At the MACE-MPA-0 (machine-learned potential) level, CaNiCl3 in Pm-3m shows a lowest optical phonon at the zone centre (negative if imaginary) of -157.5 cm⁻¹.
At the Stillinger-Weber (force field) level, wurtzite ZnS shows a lowest optical phonon at the zone centre (negative if imaginary) of 84.96 cm⁻¹.